First-principles data

Calculations on Pb6CdSTe6 (space group #160) with GFN1-xTB (tight binding) yield a unit cell volume (hexagonal axes) of 1214 Å³, a number of atoms in the cell of 42 and a volume per atom of 28.91 Å³.
With PBEsol, we obtain for GaAl2As2Sb (space group #156) a unit cell volume of 149.1 Å³ and a number of formula units Z of 1.
With PET-OMat-S+D3(BJ) (machine-learned potential), we obtain for Se (space group #152) a unit cell volume (3 atoms) of 75.89 Å³.
Calculations on wurtzite ZnS with CHGNet 0.3.0 (machine-learned potential) yield a unit cell volume of 81.13 Å³ and a number of atoms in the cell of 4.
With vdW-DF3-opt2, we obtain for cubic TlI a unit cell volume (2 atoms) of 73.42 Å³ and a volume per atom of 36.71 Å³.
With BEEF-vdW, we obtain for Sc3Bi2S (space group C2/m) a unit cell volume of 293.9 Å³ and a number of formula units Z of 2.
With PBEsol, we obtain for ZrHfMo (space group #107) a unit cell volume (6 atoms) of 115.7 Å³.
With r²SCAN+U+rVV10, we obtain for MnIn2VI6 (space group P21/c) a unit cell volume of 686.2 Å³ and a number of atoms in the cell of 20.
Calculations on V2W (space group #139) with r2SCAN yield a unit cell volume of 84.42 Å³ and a number of formula units Z of 2.
Calculations on La2Pd6B (space group R-3m) with r2SCAN yield a unit cell volume (hexagonal axes, 27 atoms) of 471.7 Å³.
Calculations on Ta2Co3Si4 (space group #64) with r2SCAN yield a unit cell volume of 443.9 Å³ and a number of atoms in the cell of 36.
Calculations on ZrTi3O8 (space group #1) with GFN1-xTB (tight binding) (remark: doubtful: it relaxed to a cell whose proportions differ from the given one's by over 8%) yield a unit cell volume of 136.0 Å³ and a number of formula units Z of 1.
With SevenNet-0 (machine-learned potential), we obtain for Pb6Zn2TeSSe6 (space group #107) a unit cell volume of 911.1 Å³ and a number of formula units Z of 2.
Calculations on VOCl (space group #59) with optB88-vdW yield a unit cell volume (6 atoms) of 97.50 Å³.
Calculations on ScFeGa3 (space group #221) with r2SCAN yield a unit cell volume (Z = 3) of 234.1 Å³.
Calculations on Pb2Si3Ge5 (space group Imm2) with PET-OMAD-S (machine-learned potential) yield a unit cell volume of 495.9 Å³, a number of atoms in the cell of 20 and a volume per atom of 24.79 Å³.
Calculations on AgInTeS (space group #9) with r²SCAN+rVV10 yield a unit cell volume (Z = 4) of 454.9 Å³.
Calculations on TaC (space group P63/mmc) with PBE yield a unit cell volume of 52.72 Å³, a number of atoms in the cell of 4 and a volume per atom of 13.18 Å³.
Calculations on TiNb2Ir5 (space group #55) with r2SCAN yield a unit cell volume of 243.4 Å³, a number of formula units Z of 2 and a volume per atom of 15.21 Å³.
With HSE06, we obtain for TlCuThSe3 (space group #63) a unit cell volume of 673.9 Å³, a number of atoms in the cell of 24 and a volume per atom of 28.08 Å³.
Calculations on CsOH (space group #36) with r2SCAN yield a unit cell volume of 222.5 Å³ and a number of formula units Z of 4.
Calculations on InGaPAs (space group Cm) with LDA yield a unit cell volume of 564.9 Å³ and a number of formula units Z of 6.
Calculations on YSb (space group #63) with PBEsol yield a unit cell volume of 217.8 Å³, a number of formula units Z of 4 and a volume per atom of 27.22 Å³.
With MACE-MPA-0 (machine-learned potential), we obtain for Nb3AuN (space group #221) a unit cell volume of 76.80 Å³ and a number of formula units Z of 1.
Calculations on BaBeGeO4 (space group #8) with PBEsol yield a unit cell volume of 199.8 Å³ and a number of atoms in the cell of 14.
With PBE+U, we obtain for Mn3PbSO8 (space group #43) a unit cell volume of 1390 Å³ and a number of atoms in the cell of 104.
Calculations on Fr2PbF4 (space group Fd-3m) with r2SCAN yield a unit cell volume (56 atoms) of 1611 Å³.
Calculations on PdAu2AgIn (space group #156) with PET-OMat-S (machine-learned potential) yield a unit cell volume (5 atoms) of 101.1 Å³ and a volume per atom of 20.21 Å³.
Calculations on CsNaTe (space group #129) with PET-OMAD-S (machine-learned potential) yield a unit cell volume (Z = 2) of 234.2 Å³.
With r²SCAN+U, we obtain for Mg12TiV5O18 (space group #12) a unit cell volume (72 atoms) of 693.4 Å³ and a volume per atom of 9.630 Å³.
With PBEsol, we obtain for Cs2Te2Se (space group #9) a unit cell volume (Z = 4) of 797.8 Å³.
With r²SCAN+rVV10, we obtain for BaICl (space group #62) a unit cell volume of 476.6 Å³, a number of formula units Z of 4 and a volume per atom of 39.72 Å³.